{"compound": "monoclinic Ba6MgIn3", "space_group": "P21/m, no. 11", "method": "r2SCAN", "Ba 5p orbital occupancy per atom": 6.0, "DOS-weighted average of E − E_F over occupied Ba 5p states [eV]": -14.33, "In 5s orbital occupancy per atom": 1.7, "DOS-weighted average of E − E_F over occupied In 5s states [eV]": -4.89, "In 5p orbital occupancy per atom": 3.1, "DOS-weighted average of E − E_F over occupied In 5p states [eV]": -0.86}
{"compound": "tetragonal Cs8Ta6O19", "space_group": "I4/m, no. 87", "method": "r2SCAN", "Cs 5p orbital occupancy per atom": 5.9, "Cs 5p-band center vs. VBM (occupied states) [eV]": -7.04, "Ta 5d orbital occupancy per atom": 2.4, "Ta 5d-band center vs. VBM (occupied states) [eV]": -3.07, "O 2p orbital occupancy per atom": 5.0, "O 2p-band center vs. VBM (occupied states) [eV]": -1.84}
{"compound": "orthorhombic Ni5Zn2B2", "space_group": "Cmce, no. 64", "method": "r2SCAN", "Ni 3d orbital occupancy per atom": 8.9, "DOS-weighted average of E − E_F over occupied Ni 3d states [eV]": -2.37, "Zn 3d orbital occupancy per atom": 10, "DOS-weighted average of E − E_F over occupied Zn 3d states [eV]": -7.54, "B 2p orbital occupancy per atom": 2.8, "DOS-weighted average of E − E_F over occupied B 2p states [eV]": -5.56}
{"compound": "orthorhombic ZnGaAl4", "space_group": "Cmcm, no. 63", "method": "r2SCAN", "Al 3p orbital occupancy per atom": 2.2, "DOS-weighted average of E − E_F over occupied Al 3p states [eV]": -4.51}
{"compound": "tetragonal CoNiSi4", "space_group": "P4/mmm, no. 123", "method": "r2SCAN", "Co 3d orbital occupancy per atom": 8.1, "DOS-weighted average of E − E_F over occupied Co 3d states [eV]": -2.62, "Ni 3d orbital occupancy per atom": 8.9, "DOS-weighted average of E − E_F over occupied Ni 3d states [eV]": -3.51, "Si 3p orbital occupancy per atom": 2.8, "DOS-weighted average of E − E_F over occupied Si 3p states [eV]": -4.92}
{"compound": "trigonal BiMgIO6", "space_group": "P312, no. 149", "method": "r2SCAN", "Bi 6s orbital occupancy per atom": 1.9, "Bi 6s-band center vs. VBM (occupied states) [eV]": -8.17, "Bi 6p orbital occupancy per atom": 1.2, "Bi 6p-band center vs. VBM (occupied states) [eV]": -4.44, "I 5p orbital occupancy per atom": 1.4, "I 5p-band center vs. VBM (occupied states) [eV]": -6.57}
{"compound": "orthorhombic Ce3O4Br", "space_group": "Cmcm, no. 63", "method": "r²SCAN+U", "Br 4p orbital occupancy per atom": 5.4, "Br 4p-band center vs. VBM (occupied states) [eV]": -4.84}
{"compound": "rhombohedral Ca3Pb(CO3)4", "space_group": "R32, no. 155", "method": "r2SCAN", "Pb 6s orbital occupancy per atom": 1.9, "Pb 6s-band center vs. VBM (occupied states) [eV]": -5.44, "Pb 6p orbital occupancy per atom": 0.8, "Pb 6p-band center vs. VBM (occupied states) [eV]": -3.90, "C 2p orbital occupancy per atom": 1.4, "C 2p-band center vs. VBM (occupied states) [eV]": -6.06}
{"compound": "rhombohedral Mg4PtAg2", "space_group": "R-3m, no. 166", "method": "r2SCAN", "Pt 5d orbital occupancy per atom": 9.5, "DOS-weighted average of E − E_F over occupied Pt 5d states [eV]": -3.18, "Ag 4d orbital occupancy per atom": 9.9, "DOS-weighted average of E − E_F over occupied Ag 4d states [eV]": -5.47}
{"compound": "orthorhombic NbRhIn", "space_group": "Immm, no. 71", "method": "r2SCAN", "Nb 4d orbital occupancy per atom": 4.2, "DOS-weighted average of E − E_F over occupied Nb 4d states [eV]": -2.32, "Rh 4d orbital occupancy per atom": 8.3, "DOS-weighted average of E − E_F over occupied Rh 4d states [eV]": -2.70, "In 5s orbital occupancy per atom": 1.0, "DOS-weighted average of E − E_F over occupied In 5s states [eV]": -6.77}
{"compound": "triclinic La2Bi7O14", "space_group": "P1, no. 1", "method": "r2SCAN", "Bi 6p orbital occupancy per atom": 1.4, "Bi 6p-band center vs. VBM (occupied states) [eV]": -3.51, "O 2p orbital occupancy per atom": 4.9, "O 2p-band center vs. VBM (occupied states) [eV]": -2.46}
{"compound": "tetragonal KLi2I3", "space_group": "P-4m2, no. 115", "method": "r²SCAN+rVV10", "K 3p orbital occupancy per atom": 6.0, "K 3p-band center vs. VBM (occupied states) [eV]": -13.02, "I 5p orbital occupancy per atom": 5.7, "I 5p-band center vs. VBM (occupied states) [eV]": -1.18}
{"compound": "tetragonal YbSn", "space_group": "P4/mmm, no. 123", "method": "r2SCAN", "Yb 5d orbital occupancy per atom": 1.8, "DOS-weighted average of E − E_F over occupied Yb 5d states [eV]": -3.47, "Yb 4f orbital occupancy per atom": 13.8, "DOS-weighted average of E − E_F over occupied Yb 4f states [eV]": -0.50, "Sn 5s orbital occupancy per atom": 1.2, "DOS-weighted average of E − E_F over occupied Sn 5s states [eV]": -7.43}
{"compound": "monoclinic Rb2U2O7", "space_group": "P21/c, no. 14", "method": "r2SCAN", "O 2p orbital occupancy per atom": 4.5, "O 2p-band center vs. VBM (occupied states) [eV]": -2.35}
{"compound": "trigonal CsLiIn2I8", "space_group": "P-3, no. 147", "method": "r²SCAN+rVV10", "Cs 5p orbital occupancy per atom": 6.0, "Cs 5p-band center vs. VBM (occupied states) [eV]": -7.34, "In 5s orbital occupancy per atom": 1.0, "In 5s-band center vs. VBM (occupied states) [eV]": -5.63, "In 5p orbital occupancy per atom": 1.6, "I 5p orbital occupancy per atom": 5.3}
{"compound": "rhombohedral ordered BaTe0.5Se0.5", "space_group": "R-3m, no. 166", "method": "r²SCAN+rVV10", "Ba 5p orbital occupancy per atom": 6.0, "Ba 5p-band center vs. VBM (occupied states) [eV]": -12.39, "Te 5s orbital occupancy per atom": 1.9, "Te 5s-band center vs. VBM (occupied states) [eV]": -9.15, "Te 5p orbital occupancy per atom": 5.4, "Te 5p-band center vs. VBM (occupied states) [eV]": -0.84}
{"compound": "warwickite-type MgScO(BO3)", "method": "r2SCAN", "Sc 3d orbital occupancy per atom": 1.2, "Sc 3d-band center vs. VBM (occupied states) [eV]": -2.50, "B 2p orbital occupancy per atom": 1.0, "B 2p-band center vs. VBM (occupied states) [eV]": -4.38, "O 2p orbital occupancy per atom": 5.1, "O 2p-band center vs. VBM (occupied states) [eV]": -2.47}
{"compound": "Mg3PdAu", "space_group": "Cmcm", "method": "r2SCAN", "Pd 4d orbital occupancy per atom": 9.7, "DOS-weighted average of E − E_F over occupied Pd 4d states [eV]": -3.08, "Au 5d orbital occupancy per atom": 9.8, "DOS-weighted average of E − E_F over occupied Au 5d states [eV]": -5.28}
{"compound": "K2Mo4O13", "space_group": "P-1", "method": "r2SCAN", "K 3p orbital occupancy per atom": 6.0, "K 3p-band center vs. VBM (occupied states) [eV]": -10.61, "Mo 4d orbital occupancy per atom": 3.4, "Mo 4d-band center vs. VBM (occupied states) [eV]": -3.62, "O 2p orbital occupancy per atom": 4.7, "O 2p-band center vs. VBM (occupied states) [eV]": -1.97}
{"compound": "BaCuGa6", "space_group": "P4/mmm", "method": "r2SCAN", "Ga 4p orbital occupancy per atom": 2.2, "DOS-weighted average of E − E_F over occupied Ga 4p states [eV]": -3.40}
{"compound": "tetragonal Ti2CoIr2PdAl2", "space_group": "P-4m2, no. 115", "method": "r2SCAN", "Pd 4d orbital occupancy per atom": 9.2, "DOS-weighted average of E − E_F over occupied Pd 4d states [eV]": -4.22, "Al 3p orbital occupancy per atom": 2.5, "DOS-weighted average of E − E_F over occupied Al 3p states [eV]": -4.09}
{"compound": "tetragonal Ni9InGe2", "space_group": "P4/mmm, no. 123", "method": "r2SCAN", "Ni 3d orbital occupancy per atom": 8.9, "DOS-weighted average of E − E_F over occupied Ni 3d states [eV]": -1.89, "In 5s orbital occupancy per atom": 1.3, "DOS-weighted average of E − E_F over occupied In 5s states [eV]": -6.68, "In 5p orbital occupancy per atom": 2.4, "DOS-weighted average of E − E_F over occupied In 5p states [eV]": -4.11}
{"compound": "orthorhombic NaTlPtO4", "space_group": "Imma, no. 74", "method": "r2SCAN", "O 2p orbital occupancy per atom": 4.9, "O 2p-band center vs. VBM (occupied states) [eV]": -3.33}
{"compound": "rhombohedral Na3Cd3RuO8", "space_group": "R-3m, no. 166", "method": "r2SCAN", "Cd 4d orbital occupancy per atom": 9.9, "DOS-weighted average of E − E_F over occupied Cd 4d states [eV]": -7.03, "Ru 4d orbital occupancy per atom": 5.3, "DOS-weighted average of E − E_F over occupied Ru 4d states [eV]": -4.97, "O 2p orbital occupancy per atom": 5.1, "DOS-weighted average of E − E_F over occupied O 2p states [eV]": -2.54}
{"compound": "CsBaCr3F12", "space_group": "C2/c", "method": "r²SCAN+U", "Cs 5p orbital occupancy per atom": 6.0, "Cs 5p-band center vs. VBM (occupied states) [eV]": -5.97, "Ba 5p orbital occupancy per atom": 6.0, "Ba 5p-band center vs. VBM (occupied states) [eV]": -10.27, "Cr 3d orbital occupancy per atom": 3.8, "Cr 3d-band center vs. VBM (occupied states) [eV]": -2.23}
{"compound": "orthorhombic Ba2Zn5Ge3", "space_group": "Ibam, no. 72", "method": "r2SCAN", "Ge 4p orbital occupancy per atom": 4.0, "DOS-weighted average of E − E_F over occupied Ge 4p states [eV]": -2.48}
{"compound": "rhombohedral ordered NiGa0.75Al0.25", "space_group": "R3, no. 146", "method": "r2SCAN", "Ni 3d orbital occupancy per atom": 8.9, "DOS-weighted average of E − E_F over occupied Ni 3d states [eV]": -1.97, "Ga 4s orbital occupancy per atom": 1.1, "DOS-weighted average of E − E_F over occupied Ga 4s states [eV]": -7.08, "Ga 4p orbital occupancy per atom": 2.4, "DOS-weighted average of E − E_F over occupied Ga 4p states [eV]": -4.18}
{"compound": "orthorhombic CsSeCN", "space_group": "Pnma, no. 62", "method": "r²SCAN+rVV10", "Se 4p orbital occupancy per atom": 4.4, "Se 4p-band center vs. VBM (occupied states) [eV]": -1.45}
{"compound": "triclinic PdPt2Te2", "space_group": "P-1, no. 2", "method": "r2SCAN", "Te 5p orbital occupancy per atom": 4.0, "DOS-weighted average of E − E_F over occupied Te 5p states [eV]": -4.77}
{"compound": "AcRhRuO6", "space_group": "P312", "method": "r2SCAN", "Ru 4d orbital occupancy per atom": 5.5, "DOS-weighted average of E − E_F over occupied Ru 4d states [eV]": -4.66, "O 2p orbital occupancy per atom": 4.7, "DOS-weighted average of E − E_F over occupied O 2p states [eV]": -3.88}
{"compound": "orthorhombic Ga2GeSe4", "space_group": "Cccm, no. 66", "method": "r2SCAN", "Ga 4s orbital occupancy per atom": 1.0, "Ga 4s-band center vs. VBM (occupied states) [eV]": -6.74, "Ga 4p orbital occupancy per atom": 1.7, "Ge 4s orbital occupancy per atom": 2.0, "Ge 4s-band center vs. VBM (occupied states) [eV]": -6.94, "Ge 4p orbital occupancy per atom": 1.7}
{"compound": "tetragonal Pd5InSn", "space_group": "P4/mmm, no. 123", "method": "r2SCAN", "Sn 5s orbital occupancy per atom": 1.4, "DOS-weighted average of E − E_F over occupied Sn 5s states [eV]": -7.79, "Sn 5p orbital occupancy per atom": 2.5, "DOS-weighted average of E − E_F over occupied Sn 5p states [eV]": -3.22}